DFT results

1. SbPS4 in P-1: HSE06 theoretical lowest direct bandgap 2.75 eV
2. BiScTeO6 in P-31c, no. 163: HSE06 theoretical lowest direct bandgap 3.47 eV
3. SrCaSiS4 in P21/m, no. 11: r2SCAN theoretical lowest direct bandgap 3.33 eV
4. CdGaAlTe4 in I-4, no. 82: HSE06+D3 theoretical lowest direct bandgap 2.21 eV, theoretical band gap with SOC 1.51 eV, density 5.58 g/cc, formation energy ΔE_cp relative to the most competing phases 0 meV per atom
5. Cu2InAlS4 in I-4, no. 82: HSE06 theoretical lowest direct bandgap 2.07 eV, theoretical band gap with SOC 2.05 eV